First-principles data

orthorhombic Ti13Zr3 (space group Amm2, #38); r2SCAN; Zr 4d partial density of states at the Fermi level per eV per Zr atom 0.67; Ti 3d partial density of states at the Fermi level per eV per Ti atom 0.86
monoclinic AuHfSi (space group C2/m, #12); r2SCAN; E_form -0.60 eV per atom
orthorhombic Fe2Pt6V (space group Fmmm, #69); r2SCAN; magnitude of the V spin magnetic moment with spin-orbit coupling 1.51 μB; magnitude of the Fe spin magnetic moment with spin-orbit coupling 3.29 μB; magnitude of the Pt spin magnetic moment with spin-orbit coupling 0.24 μB; net μ_spin (SOC) 6.08 μB per formula unit
monoclinic MnS4Sn (space group P2/m, #10); r²SCAN+rVV10; elastic stiffness constant C44 8.9 GPa; elastic stiffness constant C55 7.0 GPa; elastic stiffness constant C66 51.6 GPa; elastic stiffness constant C15 2.1 GPa; elastic stiffness constant C25 -2.6 GPa; elastic stiffness constant C35 0.3 GPa
rhombohedral GaIn3Se4 (space group R3m, #160), -1.6% strain applied along the [11-20] axis; MACE-MPA-0+D3(BJ) (machine-learned potential); cell volume per atom 28.6 Å3/atom
hexagonal Al3CuSn2Y3 (space group P-62m, #189); MS2; cell volume per atom 21.6 Å3/atom
tetragonal Co2Ge (space group P4/nmm, #129); r2SCAN; hyperbolic spectral bandwidth Δ(ħω) 0.00 eV; mean ε2 over 800–2500 nm (interband only, no Drude term) 45
tetragonal PdRu2V (space group P4/mmm, #123); r2SCAN; reflectivity for light of wavelength 450 nm 73 %; reflectivity for light of wavelength 550 nm 73 %; reflectivity for light of wavelength 633 nm 71 %; reflectivity for light of wavelength 650 nm 71 %